compound	symmetry	method	remark	result
NaFe6Ge6	No. 71	r²SCAN	-	maximum atomic magnetic moment μ_max 2.44 μ_B; volume magnetization μ0M 0.00 T; magnitude of the spin polarization at the Fermi level 0.00 %; energy of the lowest non-ferromagnetic order relative to the ferromagnetic state -33 meV per magnetic atom
Sr8Mn7TaSe8O48	No. 5	r2SCAN+U	the magnetic order is undecided	maximum atomic magnetic moment μ_max 3.30 μ_B; volume magnetization μ0M 0.05 T; energy of the lowest non-ferromagnetic order relative to the ferromagnetic state -1 meV per magnetic atom
ThCo3	No. 63	r²SCAN	-	maximum atomic magnetic moment μ_max 1.87 μ_B; volume magnetization μ0M 0.74 T; magnitude of the spin polarization at the Fermi level 37 %; energy of the lowest non-ferromagnetic order relative to the ferromagnetic state 23 meV per magnetic atom
LiPtSc6I12	No. 148	r2SCAN+rVV10	the magnetic order is undecided	maximum atomic magnetic moment μ_max 0.08 μ_B; volume magnetization μ0M 0.02 T
NbV2O6	No. 29	r2SCAN+U	the magnetic order is undecided	maximum atomic magnetic moment μ_max 1.48 μ_B; volume magnetization μ0M 0.00 T; energy of the lowest non-ferromagnetic order relative to the ferromagnetic state -1 meV per magnetic atom
TiV2O6	No. 8	r2SCAN+U	-	maximum atomic magnetic moment μ_max 0.78 μ_B; volume magnetization μ0M 0.00 T; energy of the lowest non-ferromagnetic order relative to the ferromagnetic state -1 meV per magnetic atom
Ti2Cr2AlC3	No. 194	r²SCAN	-	maximum atomic magnetic moment μ_max 1.75 μ_B; volume magnetization μ0M 0.00 T; magnitude of the spin polarization at the Fermi level 0.00 %; energy of the lowest non-ferromagnetic order relative to the ferromagnetic state -20 meV per magnetic atom
Fe7Ti5O18	No. 1	r2SCAN+U	-	maximum atomic magnetic moment μ_max 3.90 μ_B; volume magnetization μ0M 0.15 T; energy of the lowest non-ferromagnetic order relative to the ferromagnetic state -55 meV per magnetic atom
Fe64PdSi63	No. 221	r²SCAN	the magnetic order is undecided	maximum atomic magnetic moment μ_max 0.40 μ_B; volume magnetization μ0M 0.00 T; magnitude of the spin polarization at the Fermi level 0.00 %; energy of the lowest non-ferromagnetic order relative to the ferromagnetic state -1 meV per magnetic atom
UMg2Rh5	No. 139	r²SCAN	-	maximum atomic magnetic moment μ_max 0.21 μ_B; volume magnetization μ0M 0.02 T; magnitude of the spin polarization at the Fermi level 10 %
Li4Mo3O8	No. 5	r2SCAN+U	-	maximum atomic magnetic moment μ_max 1.06 μ_B; volume magnetization μ0M 0.00 T
Mn5SiO12	No. 65	r2SCAN+U	-	maximum atomic magnetic moment μ_max 2.52 μ_B; volume magnetization μ0M 0.00 T; energy of the lowest non-ferromagnetic order relative to the ferromagnetic state -30.9 meV per magnetic atom
Li4SrLa3V6O18	P4/mmm	r²SCAN	the magnetic order is undecided	maximum atomic magnetic moment μ_max 1.12 μ_B; volume magnetization μ0M 0.00 T; magnitude of the spin polarization at the Fermi level 0.00 %
W2Ni3Si	P63/mmc	r²SCAN	the magnetic order is undecided	maximum atomic magnetic moment μ_max 0.46 μ_B; volume magnetization μ0M 0.25 T; magnitude of the spin polarization at the Fermi level 14 %; energy of the lowest non-ferromagnetic order relative to the ferromagnetic state 0.0 meV per magnetic atom
Al2IrO5	No. 14	r²SCAN	the magnetic order is undecided	maximum atomic magnetic moment μ_max 0.13 μ_B; volume magnetization μ0M 0.03 T; magnitude of the spin polarization at the Fermi level 3 %; energy of the lowest non-ferromagnetic order relative to the ferromagnetic state 0.0 meV per magnetic atom
KMn7O12	No. 204	r²SCAN	-	maximum atomic magnetic moment μ_max 3.34 μ_B; volume magnetization μ0M 1.53 T; magnitude of the spin polarization at the Fermi level 100 %; energy of the lowest non-ferromagnetic order relative to the ferromagnetic state 5 meV per magnetic atom
Ti6AlGeN2	No. 225	r²SCAN	the magnetic order is undecided	maximum atomic magnetic moment μ_max 0.37 μ_B; volume magnetization μ0M 0.00 T; magnitude of the spin polarization at the Fermi level 0.00 %; energy of the lowest non-ferromagnetic order relative to the ferromagnetic state -4 meV per magnetic atom
YCuFeO4	No. 10	r2SCAN+U	-	maximum atomic magnetic moment μ_max 3.84 μ_B; volume magnetization μ0M 0.00 T; energy of the lowest non-ferromagnetic order relative to the ferromagnetic state -56 meV per magnetic atom
Ni2OH2	P1	r2SCAN+rVV10	the magnetic order is undecided	maximum atomic magnetic moment μ_max 0.88 μ_B; volume magnetization μ0M 0.34 T; magnitude of the spin polarization at the Fermi level 72 %; energy of the lowest non-ferromagnetic order relative to the ferromagnetic state 0.0 meV per magnetic atom
Ba2Sm2ZnNiMnFeO10	No. 115	r2SCANh	4f moments left out	maximum atomic magnetic moment μ_max 3.77 μ_B; volume magnetization μ0M 0.00 T; energy of the lowest non-ferromagnetic order relative to the ferromagnetic state -102 meV per magnetic atom
plutonium	No. 139	r²SCAN	-	maximum atomic magnetic moment μ_max 4.87 μ_B; volume magnetization μ0M 0.00 T; magnitude of the spin polarization at the Fermi level 0.00 %; energy of the lowest non-ferromagnetic order relative to the ferromagnetic state -113.3 meV per magnetic atom
RuIr2O7	P-1	r2SCAN+rVV10	-	maximum atomic magnetic moment μ_max 0.78 μ_B; volume magnetization μ0M 0.00 T; magnitude of the spin polarization at the Fermi level 0.00 %; energy of the lowest non-ferromagnetic order relative to the ferromagnetic state -43 meV per magnetic atom
Cu16Zn7Sn8VS32	P1	r²SCAN	the magnetic order is undecided	maximum atomic magnetic moment μ_max 2.12 μ_B; volume magnetization μ0M 0.03 T; energy of the lowest non-ferromagnetic order relative to the ferromagnetic state -1 meV per magnetic atom
Bi2VO4	No. 139	r2SCAN+U+rVV10	-	maximum atomic magnetic moment μ_max 1.75 μ_B; volume magnetization μ0M 0.00 T; magnitude of the spin polarization at the Fermi level 0.00 %; energy of the lowest non-ferromagnetic order relative to the ferromagnetic state -7 meV per magnetic atom